Simulation summary

When LuInI4 (P2/c) is calculated with G0W0@r2SCAN, the calculated E_g (G0W0) is 4.28 eV. When Bi5SbO8(PO4)2 (P2) is calculated with G0W0@r2SCAN, the calculated E_g (G0W0) is 2.66 eV.